Pt4GaSn in P4/mmm; DFT (r2SCAN); unscreened free-carrier plasma energy ħω_p: 7.66 eV; minimum unscreened ħω_p over polarizations: 7.56 eV; Q_LSP (−ε′/ε″) at 633 nm: 0.46; solar-weighted absorptance of an optically thick sample: 31 %; luminous transmittance of a 10 nm thick film: 30 %; spectral width of the hyperbolic regime: 0.00 eV
rhombohedral Mg-Ag-In compound Mg₃Ag₂In₃ in R32, no. 155; DFT (r2SCAN); unscreened free-carrier plasma energy ħω_p: 5.11 eV; minimum unscreened ħω_p over polarizations: 4.78 eV; lowest plasmon excitation energy: 10.72 eV; Q_LSP (−ε′/ε″) at 633 nm: 0.65; solar-weighted absorptance of an optically thick sample: 23 %; luminous transmittance of a 10 nm thick film: 12 %
rhombohedral La-Y-Rh compound La₃YRh₈ in R3m, no. 160; DFT (r2SCAN); unscreened free-carrier plasma energy ħω_p: 3.46 eV; minimum unscreened ħω_p over polarizations: 3.30 eV; lowest plasmon excitation energy: 10.17 eV; Q_LSP (−ε′/ε″) at 633 nm: 0.41; solar-weighted absorptance of an optically thick sample: 36 %; luminous transmittance of a 10 nm thick film: 22 %
tetragonal Pt-Rh-In compound Pt₂RhIn in I4/mmm, no. 139; DFT (r2SCAN); unscreened free-carrier plasma energy ħω_p: 5.21 eV; minimum unscreened ħω_p over polarizations: 5.13 eV; lowest plasmon excitation energy: 20.63 eV; Q_LSP (−ε′/ε″) at 633 nm: 0.12; solar-weighted absorptance of an optically thick sample: 37 %; luminous transmittance of a 10 nm thick film: 18 %
hexagonal Y-Sc-Ga compound Y₂ScGa₆ in P6/mmm, no. 191; DFT (r2SCAN); unscreened free-carrier plasma energy ħω_p: 4.69 eV; minimum unscreened ħω_p over polarizations: 4.10 eV; lowest plasmon excitation energy: 14.20 eV; solar-weighted absorptance of an optically thick sample: 49 %; luminous transmittance of a 10 nm thick film: 26 %; spectral width of the hyperbolic regime: 0.00 eV
monoclinic Pd-Cu-Ga compound PdCuGa in C2/m, no. 12; DFT (r2SCAN); unscreened free-carrier plasma energy ħω_p: 6.98 eV; minimum unscreened ħω_p over polarizations: 5.70 eV; lowest plasmon excitation energy: 14.25 eV; Q_LSP (−ε′/ε″) at 633 nm: 0.51; solar-weighted absorptance of an optically thick sample: 32 %; luminous transmittance of a 10 nm thick film: 36 %
YbAg in Pnma; DFT (r2SCAN); unscreened free-carrier plasma energy ħω_p: 3.55 eV; minimum unscreened ħω_p over polarizations: 3.08 eV; lowest plasmon excitation energy: 4.28 eV; extent of the optically clear region above the plasmon energy: 0.00 eV; Q_LSP (−ε′/ε″) at 633 nm: 0.99; solar-weighted absorptance of an optically thick sample: 30 %
orthorhombic Y₆AlS₄ (yttrium aluminum sulfide) in Cmcm, no. 63; DFT (r2SCAN); unscreened free-carrier plasma energy ħω_p: 2.31 eV; minimum unscreened ħω_p over polarizations: 1.71 eV; lowest plasmon excitation energy: 15.11 eV; Q_LSP (−ε′/ε″) at 633 nm: 0.52; solar-weighted absorptance of an optically thick sample: 45 %; luminous transmittance of a 10 nm thick film: 46 %
BaCa4Zn in P4/mmm; DFT (r2SCAN); unscreened free-carrier plasma energy ħω_p: 3.02 eV; minimum unscreened ħω_p over polarizations: 1.79 eV; lowest plasmon excitation energy: 8.38 eV; Q_LSP (−ε′/ε″) at 633 nm: 1.2; solar-weighted absorptance of an optically thick sample: 35 %; luminous transmittance of a 10 nm thick film: 54 %
tetragonal Nb₄MoSb₄ (niobium molybdenum antimonide) in I4/m, no. 87; DFT (r2SCAN); unscreened free-carrier plasma energy ħω_p: 2.46 eV; minimum unscreened ħω_p over polarizations: 1.82 eV; lowest plasmon excitation energy: 19.30 eV; solar-weighted absorptance of an optically thick sample: 46 %; luminous transmittance of a 10 nm thick film: 24 %; spectral width of the hyperbolic regime: 0.00 eV
Zr8Ta in I4/mmm; DFT (r2SCAN); unscreened free-carrier plasma energy ħω_p: 5.17 eV; minimum unscreened ħω_p over polarizations: 5.10 eV; lowest plasmon excitation energy: 8.23 eV; Q_LSP (−ε′/ε″) at 633 nm: 0.34; solar-weighted absorptance of an optically thick sample: 36 %; luminous transmittance of a 10 nm thick film: 25 %
tetragonal Ta-Pt-Ag compound TaPt₆Ag in P4/mmm, no. 123; DFT (r2SCAN); unscreened free-carrier plasma energy ħω_p: 4.74 eV; minimum unscreened ħω_p over polarizations: 4.04 eV; solar-weighted absorptance of an optically thick sample: 37 %; luminous transmittance of a 10 nm thick film: 10 %; spectral width of the hyperbolic regime: 0.00 eV; average interband dielectric loss factor ε″ over the 800–2500 nm band: 38